Calculated properties

[r2SCAN+rVV10] Al2TeS5 (P1): V/N = 25.4 Å3/atom
[r2SCAN+rVV10] Fe4Te3S (P4mm): incompressibility = 26 GPa
[rVV10] sulfur (S) (No. 139), pressure: 3 GPa: N(E) within ~0.2 eV of EF = 0.333 states/eV per atom, Fermi velocity averaged over the Fermi surface = 8.609 10⁵ m/s
[DFT (r2SCAN)] CaAu3Ga2 (P63/mmc): principal EFG component Vzz at the Ca site = -0.51 ×10²¹ V/m², asymmetry parameter of the electric field gradient at Ca = 0.00, abs(CQ) for Ca = 0.503 MHz, position of the highest-frequency peak in the calcium NQR spectrum = 0.108 MHz, principal EFG component Vzz at the Ga site = 7.27 ×10²¹ V/m², asymmetry parameter of the electric field gradient at Ga = 0.00
[DFT (r2SCAN)] ZrPd2 (I4/mmm): worst-axis ρ0λ = 21.8 ×10⁻¹⁶ Ω m²
[DFT (r2SCAN)] V4W (No. 166), pressure: 1.5 GPa: N(E) within ~0.2 eV of EF = 1.369 states/eV per atom
[rVV10] Hf4SnS7Se3 (P3m1), neutral Se vacancy (site 2 of 3), 45-atom cell (remark: doubtful: the moment doesn't fit the electron count, so bands are partly filled on this k-mesh): net magnetic moment of the simulation cell (spin only) = 1.582 μB, max. atomic spin moment ms = 0.210 μB
[DFT (r2SCAN)] Ba2Mg3AgSn4 (P-4m2): unscreened intraband plasma energy = 3.36 eV, minimum unscreened plasma energy over polarizations = 1.98 eV, lowest volume plasmon energy Ep = 11.05 eV, opaque-surface solar absorptance α_sol = 45 %, visible light transmittance of a 10 nm film = 27 %, width of the hyperbolic frequency range = 0.40 eV
[r2SCAN+rVV10] Ca4Te3Br2 (No. 12): E_above_hull = 44 meV per atom, cohesion energy = 4.15 eV atom⁻¹, volumetric mass density = 3.88 g/cm³, formation energy E_f calculated with spin–orbit coupling (SOC) = -1.999 eV atom⁻¹
[DFT (r2SCAN)] AgCu3F6 (C2/m): stiffness coefficient c46 = -5.2 GPa
[hybrid DFT (HSE06)] ZrCoZn5 (P4/mmm): calculated band gap Eg = 0.00 eV
[AMSET without the carriers' screening of phonons (r2SCAN's bands fitted to HSE06's, without spin-orbit coupling)] Os2HfSi (No. 225), temperature: 900, bands: hse06, carriers: holes, doping: 19: AMSET thermopower at 900 K for 10¹⁹ cm⁻³ hole doping = 340 μV/K
[DFT (r2SCAN)] Ba2Mg6PdZn (No. 225): average QTAIM atomic volume of Ba = 33.9 Å3, average QTAIM atomic volume of Mg = 14.8 Å3, average QTAIM atomic volume of Pd = 66.1 Å3, average QTAIM atomic volume of Zn = 59.9 Å3
[hybrid DFT (HSE06)] Rb4Au4Se3S (No. 44): calculated band gap Eg = 2.73 eV
[r2SCAN+rVV10] Ho2(SeO3)3 (P63/m), (10-11) surface (remark: 4f levels left out): CBM depth below vacuum (semi-local functional) = 2.00 eV, surface IE (semilocal DFT) = 7.20 eV
[r2SCAN+rVV10] Ir(111)–β-YF3-structured YF3(111) interface (remark: this method failed a lab check: a work of adhesion's change between two substrates): work of separation W_sep = 0.62 J/m², min(W_sep, 2γ_metal) = 0.62 J/m², contact angle (CA) = 142 °